Computed values

Formula  Symmetry  Case  Theory  Remark  Result  experiment
ZnCuF<sub>5</sub>  C2/c, monoclinic  -  HSE06  -  theoretical direct band gap 3.00 eV  -
AlZn<sub>2</sub>AuY<sub>4</sub>  R-3m, rhombohedral  -  r²SCAN  -  interband contribution to ε<sub>2</sub> at 0.5 eV 49; interband contribution to ε<sub>2</sub> at 0.75 eV 24; interband contribution to ε<sub>2</sub> at 1 eV 18; interband contribution to ε<sub>2</sub> at 1.25 eV 18; interband contribution to ε<sub>2</sub> at 1.5 eV 21; interband contribution to ε<sub>2</sub> at 2 eV 17  -
NaPd3H2  Cmmm  -  r²SCAN  -  interband contribution to ε<sub>2</sub> at 0.5 eV 12; interband contribution to ε<sub>2</sub> at 0.75 eV 15; interband contribution to ε<sub>2</sub> at 1 eV 16; interband contribution to ε<sub>2</sub> at 1.25 eV 17; interband contribution to ε<sub>2</sub> at 1.5 eV 16; interband contribution to ε<sub>2</sub> at 2 eV 14  -
AlSr<sub>2</sub>SiP  P2<sub>1</sub>/m, monoclinic  -  r2SCAN+rVV10  -  elastic constant C<sub>11</sub> 66.1 GPa; elastic constant C<sub>12</sub> 21.8 GPa; elastic constant C<sub>13</sub> 25.8 GPa; elastic constant C<sub>22</sub> 112 GPa; elastic constant C<sub>23</sub> 20.2 GPa; elastic constant C<sub>33</sub> 60.5 GPa  -
SnTaS<sub>2</sub>Se<sub>2</sub>  P-3m1, trigonal  -  r2SCAN+rVV10  -  average volume per atom 23 Å³/atom  -
AcIBr<sub>2</sub>  Cmcm, orthorhombic  -  r2SCAN+rVV10  -  energy offset between the first and second valence bands 0.13 eV  -
Y2TeS  R3m  -  HISS  -  theoretical energy gap 0.0 eV  -
rhombohedral Bi  -  at 300 K  r2SCAN+rVV10  metallic, and in good metals electrons carry most of the heat; the lattice part leaves out scattering by electrons, so may be too high  κ<sub>L</sub>,a 3.7 W m-1 K-1; phonon thermal conductivity along b 3.7 W m-1 K-1; lattice thermal conductivity along the c axis 2.7 W m-1 K-1  thermal conductivity = 9 W/(m K) (single crystal, in the basal plane, 298 K), thermal conductivity = 6.65 W/(m K) (single crystal, along c, 303 K)
(100) HgGeSe surface  C2/m, monoclinic  outermost layer Hg, subsurface Ge  r2SCAN+rVV10  -  directionally averaged tensile surface stress 0.0 N/m  -
Al<sub>2</sub>In<sub>2</sub>GeTe<sub>4</sub>  C2, monoclinic  -  r2SCAN+rVV10  -  modulus of elasticity in shear 20 GPa; Young's modulus 51 GPa  -
Fm-3m Co2FeAl(100) on Pnma YCuS2(100), fit 2  -  -  r2SCAN+rVV10 with HSE06 band edges  this method failed a lab check: a barrier's change between two metals on one substrate  electron injection barrier 0.871 eV; hole injection barrier 1.78 eV  -
InFe<sub>4</sub>Hf<sub>5</sub>  P4/mmm, tetragonal  -  r²SCAN  -  elastic constant C<sub>11</sub> 237 GPa; elastic constant C<sub>12</sub> 55.1 GPa; elastic constant C<sub>13</sub> 103 GPa; elastic constant C<sub>33</sub> 186 GPa; elastic constant C<sub>44</sub> 58.8 GPa; elastic constant C<sub>66</sub> 58.6 GPa  -
cubic TiRu(110) on top of monoclinic SrBiO<sub>3</sub>(10-1)  -  -  r2SCAN+rVV10  this method failed a lab check: work of separation  ideal work of separation (W<sub>sep</sub>) 4.09 J/m^2  -
Y<sub>2</sub>Pd<sub>2</sub>PBiO<sub>2</sub>  P4mm, tetragonal  -  optB88-vdW  -  theoretical energy gap 0.0 eV  -
Fr2PuI6  Fm-3m  -  r2SCAN+rVV10  -  conduction-band density-of-states effective mass 5.8 m_0; N<sub>c</sub> at 300 K 3.5e+20 per cm³; gap to the next-higher conduction band in the same spin channel 0.00 eV; effective mass (holes) 11 m_0; hole density-of-states effective mass 9.1 m_0; effective density of states in the valence band at 300 K 6.9e+20 per cm³  -
IrInBa<sub>2</sub>O<sub>6</sub>  C2/m, monoclinic  -  r²SCAN  -  effective density of states in the valence band at 300 K 2e+20 per cm³; splitting between the top valence band and the next same-spin band 0.00 eV; energy separation between the spin-up and spin-down valence-band maxima 0.33 eV  -
Cs2CuHgBr6  I4/mmm  -  r2SCAN+U+rVV10  -  energy above the hull (EAH) 0.0 meV atom⁻¹; ρ<sub>calc</sub> 5.15 g/cc; DFT+SOC formation energy -1.161 eV/atom  -
GaZnCuSe<sub>3</sub>  Cm, monoclinic  -  r2SCAN + SOC  The undoped crystal's own electrons and holes change the coefficient by 10 μV/K or more up to 10¹⁸ per cm³ at 600 K and up to 10¹⁹ at 900 K, and the second set's often at heavier doping and lower temperature too. Those values, of which some even have their sign reversed, hang on the gap, and on giving electrons and holes the same relaxation time. r2SCAN usually makes a gap too narrow. HSE06 gives these bands a gap of 1.17 eV  σ/τ (undoped, best-conducting axis, 300 K) 0.00076 ×10¹⁸ per Ω m s; σ/τ (undoped, best-conducting axis, 600 K) 0.12 ×10¹⁸ per Ω m s; σ/τ (undoped, best-conducting axis, 900 K) 0.72 ×10¹⁸ per Ω m s; σ<sub>2</sub>/τ (undoped, 300 K) 0.00050 ×10¹⁸ per Ω m s; σ<sub>2</sub>/τ (undoped, 600 K) 0.078 ×10¹⁸ per Ω m s; σ<sub>2</sub>/τ (undoped, 900 K) 0.48 ×10¹⁸ per Ω m s  -
Hf2IrGa3  Cm  -  r²SCAN  -  Ir–Ga nearest-neighbor distance 2.46 Å; shortest Ga–Ga distance 2.52 Å; Hf–Ir nearest-neighbor distance 2.80 Å; Hf–Ga nearest-neighbor distance 2.84 Å  -
Mn<sub>3</sub>OF<sub>5</sub>  C2/m, monoclinic  -  r2SCAN+U  -  max. atomic moment 4.25 μB; magnetic polarization J 0.00 T; energy of the lowest non-ferromagnetic order relative to the ferromagnetic state -13 meV per magnetic atom  -
SnNa<sub>3</sub>Cl<sub>6</sub>  R3, rhombohedral  -  r2SCAN+rVV10  -  magnitude of the Sn spin magnetic moment with spin-orbit coupling 0.26 μB  -
Si<sub>2</sub>Al  P4/mmm, tetragonal  -  r²SCAN  -  average volume per atom 15 Å³/atom  -
GaAlSb2  I-42d  -  LDA  -  electron effective mass m* 0.14 m_0  -
Hg<sub>3</sub>SeTe<sub>2</sub>  P-4m2, tetragonal  -  PBEsol  -  average volume per atom 33 Å³/atom  -
AlSr<sub>3</sub>O<sub>4</sub>F  I4/mcm, tetragonal  -  HSE06  -  theoretical direct band gap 6.31 eV; theoretical band gap including spin-orbit coupling 5.92 eV  -
Ga<sub>2</sub>ZnY<sub>3</sub>  P4/mmm, tetragonal  -  MS-B86bl  -  theoretical energy gap 0.0 eV  -
Bi<sub>2</sub>PtLa  P4/nmm, tetragonal  -  r2SCAN+rVV10  -  density of states at the Fermi level with spin-orbit coupling 0.74 per eV per atom  -
τ7-Al<sub>3</sub>Fe<sub>2</sub>Si<sub>3</sub>  -  -  r²SCAN  -  modulus of elasticity in shear 99.7 GPa; Young's modulus 247 GPa; lateral contraction ratio ν 0.24; ρ<sub>calc</sub> 4.43 g/cc; bulk modulus under hydrostatic loading 155 GPa; A^U 0.29  -
Ag<sub>2</sub>Sc<sub>3</sub>  I4/mmm, tetragonal  -  r²SCAN  -  ρ<sub>calc</sub> 5.55 g/cc  -
orthorhombic VCaO<sub>3</sub>  Pnma, orthorhombic  -  r²SCAN  -  magnetic polarization J 0.22 T; spin polarization at E<sub>F</sub> 100 %  -
In<sub>4</sub>PtIrSc<sub>2</sub>  Amm2, orthorhombic  -  r²SCAN  -  CIELAB lightness L* 79; CIELAB a* 1; CIELAB b* 2; C*<sub>ab</sub> 2  -
W<sub>3</sub>Ru<sub>2</sub>CN<sub>4</sub>  P3m1, trigonal  -  HSE06  -  theoretical energy gap 0.0 eV  -